With r²SCAN+rVV10 shifted to the HSE06 gap, we obtain for Na2Pb3ThSe6 (space group C2/m) a calculated onset above band gap of 0.49 eV, an onset of direct absorption at 10 per μm of 3.09 eV, a direct absorption at 589 nm of 0.00 per μm and an efficiency of an ideal solar cell 0.5 μm thick by direct absorption of 9.9 %.
With r²SCAN+U+rVV10 shifted to the HSE06 gap, we obtain for VOBr2 (space group Immm) a calculated onset above band gap of 0.02 eV, an onset of direct absorption at 10 per μm of 1.63 eV, a direct absorption at 589 nm of 23 per μm and an efficiency of an ideal solar cell 0.5 μm thick by direct absorption of 31.7 %.
With r²SCAN+rVV10 shifted to the HSE06 gap, we obtain for Rb2Sc2PaS6 (space group C2/m) a calculated onset above band gap of 0.02 eV, an onset of direct absorption at 10 per μm of 1.84 eV, a direct absorption at 589 nm of 2.6 per μm and an efficiency of an ideal solar cell 0.5 μm thick by direct absorption of 25.5 %.
Calculations on the sodium erbium yttrium telluride Na₂ErYTe₄ (space group P2/m) with r²SCAN+rVV10 shifted to the HSE06 gap (remark: 4f levels left out) yield a calculated onset above band gap of 1.07 eV, an onset of direct absorption at 10 per μm of 2.99 eV, a direct absorption at 589 nm of 0.0077 per μm and an efficiency of an ideal solar cell 0.5 μm thick by direct absorption of 3.8 %.
Calculations on the lithium protactinium sulfide Li₄PaS₄ (space group C2/m) with r²SCAN shifted to the HSE06 gap yield a calculated onset above band gap of 0.32 eV, an onset of direct absorption at 10 per μm of 5.39 eV, a direct absorption at 589 nm of 0.00 per μm and an efficiency of an ideal solar cell 0.5 μm thick by direct absorption of 4.9 %.
With r²SCAN+rVV10 shifted to the HSE06 gap, we obtain for RbYGeS₃ (space group P2₁/m) a calculated onset above band gap of 0.13 eV, an onset of direct absorption at 10 per μm of 2.64 eV, a direct absorption at 589 nm of 4.2 per μm and an efficiency of an ideal solar cell 0.5 μm thick by direct absorption of 22.4 %.
Calculations on the lanthanum titanium sulfide La₂TiS₅ (space group Pnma) with r²SCAN shifted to the HSE06 gap yield a calculated onset above band gap of 0.14 eV, an onset of direct absorption at 10 per μm of 2.30 eV, a direct absorption at 589 nm of 5.6 per μm and an efficiency of an ideal solar cell 0.5 μm thick by direct absorption of 26.0 %.
With r²SCAN+rVV10 shifted to the HSE06 gap, we obtain for the rubidium erbium protactinium telluride Rb₂Er₂PaTe₆ (space group C2/m) (remark: 4f levels left out) a calculated onset above band gap of 0.29 eV, an onset of direct absorption at 10 per μm of 3.75 eV, a direct absorption at 589 nm of 0.00 per μm and an efficiency of an ideal solar cell 0.5 μm thick by direct absorption of 9.4 %.
With r²SCAN+rVV10 shifted to the HSE06 gap, we obtain for the indium niobium telluride InNb₄Te₈ (space group Imm2) a calculated onset above band gap of 0.04 eV, an onset of direct absorption at 10 per μm of 1.13 eV, a direct absorption at 589 nm of 16 per μm and an efficiency of an ideal solar cell 0.5 μm thick by direct absorption of 18.2 %.
With r²SCAN+rVV10 shifted to the HSE06 gap, we obtain for the indium selenide In₇Se₁₀ (space group R32) a calculated onset above band gap of 0.22 eV, an onset of direct absorption at 10 per μm of 3.05 eV, a direct absorption at 589 nm of 0.51 per μm and an efficiency of an ideal solar cell 0.5 μm thick by direct absorption of 17.5 %.
With r²SCAN+rVV10 shifted to the HSE06 gap, we obtain for Ba₆Ge₂NF (space group P2₁/c) a calculated onset above band gap of 0.07 eV, an onset of direct absorption at 10 per μm of 1.30 eV, a direct absorption at 589 nm of 51 per μm and an efficiency of an ideal solar cell 0.5 μm thick by direct absorption of 24.3 %.
Calculations on SrYCuTeSe₂ (space group Cmcm) with r²SCAN+rVV10 shifted to the HSE06 gap yield a calculated onset above band gap of 0.93 eV, an onset of direct absorption at 10 per μm of 3.21 eV, a direct absorption at 589 nm of 0.45 per μm and an efficiency of an ideal solar cell 0.5 μm thick by direct absorption of 12.3 %.